First-principles data

| Formula | Space group | System | Functional | Remark | Result |
|---|---|---|---|---|---|
| AgNiCoO₄ | P2/m | temperature: 300 | HSE06 | - | lattice contribution to the thermal conductivity at room temperature, maximum over all directions (Boltzmann transport, HSE06) 74.51 W/mK; mean phonon thermal conductivity κ_ph at room temperature for isotopically pure material (Boltzmann transport, HSE06) 56.25 W/mK; four-phonon scattering fraction for heat-carrying phonons at room temperature (BTE, HSE06) 15.0 %; phonon mean free path at 50% cumulative lattice thermal conductivity at room temperature (BTE, HSE06) 52.3 nm; a-axis lattice thermal conductivity at room temperature (BTE, HSE06) 66.49 W/mK; lattice thermal conductivity κ_b at room temperature from HSE06 BTE calculations 74.51 W/mK |
| Ca₂Sn₃O₈ | R3̄m | temperature: 300 | HSE06 | - | lattice contribution to the thermal conductivity at room temperature, maximum over all directions (Boltzmann transport, HSE06) 17.31 W/mK; mean phonon thermal conductivity κ_ph at room temperature for isotopically pure material (Boltzmann transport, HSE06) 15.12 W/mK; four-phonon scattering fraction for heat-carrying phonons at room temperature (BTE, HSE06) 2.5 %; phonon mean free path at 50% cumulative lattice thermal conductivity at room temperature (BTE, HSE06) 67.5 nm; a-axis lattice thermal conductivity at room temperature (BTE, HSE06) 17.31 W/mK; lattice thermal conductivity κ_b at room temperature from HSE06 BTE calculations 17.31 W/mK |
| GeV(BO₃)₂ | R3̄ | temperature: 300 | HSE06 | without scattering by spins | lattice contribution to the thermal conductivity at room temperature, maximum over all directions (Boltzmann transport, HSE06) 28.68 W/mK; mean phonon thermal conductivity κ_ph at room temperature for isotopically pure material (Boltzmann transport, HSE06) 25.51 W/mK; a-axis lattice thermal conductivity at room temperature (BTE, HSE06) 28.68 W/mK; lattice thermal conductivity κ_b at room temperature from HSE06 BTE calculations 28.68 W/mK; phonon thermal conductivity along c at room temperature from Boltzmann transport calculations with the HSE06 hybrid functional 16.97 W/mK |